LiSbSe2 [P21/m]
functional: PW91
volume of the conventional unit cell (8 atoms): 196.9 Å³

NbCuOF4 [C2]
functional: r²SCAN
volume of the conventional unit cell: 194.0 Å³
number of atoms in the cell: 14

NaCd2InTe4 [I-42m]
functional: r2SCAN+rVV10
volume of the conventional unit cell (Z = 2): 576.2 Å³

Sn2PbTe3 [Immm]
functional: r²SCAN
volume of the conventional unit cell: 398.4 Å³
number of formula units Z: 2